Simulation summary

According to hybrid DFT (HSE06), mercury boride (Hg2B) [P-3m1] has a lowest ω_opt(Γ) (< 0 if imaginary) of -478.2 cm^-1. According to strained cells' stresses (r²SCAN+rVV10), AuAsTe [C2/c] (temperature: 300, bands: hse06, carriers: holes, doping: 19) has a P-wave modulus M as provided to AMSET of 67 GPa. According to r²SCAN shifted to the HSE06 gap, NaGe [P21/c] has a calculated excess of the optical onset over the energy gap of 0.28 eV, an energy at which direct absorption first reaches 10 per micrometre of 1.83 eV, an α_dir(589 nm) of 23 per μm and an ideal solar cell efficiency η (thickness L = 0.5 μm, direct absorption) of 26.5 %. At the DFT (r2SCAN) level, the Cu-Au-Al compound Cu2Au8Al [C2/m] shows a modulus of elasticity in shear of 23.6 GPa, a Young's modulus of 67.4 GPa, a Poisson's coefficient ν of 0.43, a mass per unit volume of 16.1 g/cm^3, a bulk modulus B of 150 GPa and a universal anisotropy factor AU of 2.6. According to PET-OMat-S (machine-learned potential), a neutral Y_Sc center in yttrium scandium boride (YScB4) [P6/mmm] (24-atom cell, from the pure elements) has an E_form of 1.02 eV. According to hybrid DFT (HSE06), Mg2Cd3S3Te2 [R3m] (-1.6% uniaxial strain along [11-20]) has a calculated minimum direct band gap of 0.943 eV, a strain energy per atom of 1.130 meV atom⁻¹ and a tension-positive uniaxial stress of -0.803 GPa. At the r²SCAN with HSE06 band edges level, Ba on Sc's site in Ba2ScO3F [I4mm] (remark: further charges may be stable) shows an unpaired-electron count n_unp at a net charge of 0 of 1 and an unpaired-electron count n_unp at a net charge of -1 of 0.00. According to DFT (r2SCAN), Mn2CrGeS6 [R3] has a Js of 0.67 T and a spin polarization at the Fermi level of 41 %. According to DFT (r2SCAN), a Cd_Ni center in Cu2NiAsS4 [I-42m] (1 in 4) has a substitutional energy of -0.54 eV. According to DFT (r2SCAN), calcium cobalt boride (Ca3Co8B6) [Fmmm] has an unscreened free-electron (Drude) plasma energy of 2.70 eV, a lowest principal unscreened plasma frequency of 2.54 eV, a position of the lowest plasmon resonance of 13.45 eV, a fraction of incident sunlight absorbed by an opaque specimen of 49 %, a daylight transmittance of a 10 nm film of 30 % and a hyperbolic window width of 0.00 eV. Experiment gives Bi (R-3m) a shear modulus of 12 GPa, a Young's modulus of 31.7 GPa (in tension), a Poisson's ratio of 0.332 (A7), a density of 9.8 g/cm³ (native bismuth) and a bulk modulus of 32 GPa (298 K). According to r²SCAN+rVV10, rhombohedral Bi has a modulus of elasticity in shear of 17.2 GPa, a Young's modulus of 44.3 GPa, a Poisson's coefficient ν of 0.29, a mass per unit volume of 9.77 g/cm^3, a bulk modulus B of 31.6 GPa and a universal anisotropy factor AU of 2.3. At the DFT (r2SCAN) level, Cu2MoO6 [P42/mnm] shows a mass per unit volume of 5.80 g/cm^3, a formation energy ΔEcp relative to the most competing phases of 132 meV atom⁻¹ and a cohesive energy of the solid of 4.53 eV atom⁻¹. At the HSE06 with spin–orbit coupling level, negative charge carriers (e⁻) in Cs2UO2Cl4 [C2/m] (remark: The electrons are so heavy that they may hop rather than move in bands, which the calculation assumes) shows a maximum PF/τ at 300 K of 1.9 ×10¹⁰ W/(m K² s), a maximum PF/τ at 600 K of 1.0 ×10¹⁰ W/(m K² s) and a maximum PF/τ at 900 K of 0.72 ×10¹⁰ W/(m K² s). According to DFT (r2SCAN), Sc5Bi3 [Pnma] has a mean net atomic charge of Sc from Bader analysis of 1.22 e and a mean net atomic charge of Bi from Bader analysis of -1.95 e. According to DFT (r2SCAN), TiV5Pd2 [P-4m2] has a reflectance at 450 nm of 58 %, a reflectance at 550 nm of 65 %, a reflectance at 633 nm of 67 % and a reflectance at 650 nm of 68 %. According to rVV10, α-WCl6 has a lowest ω_opt(Γ) (< 0 if imaginary) of 74.47 cm^-1.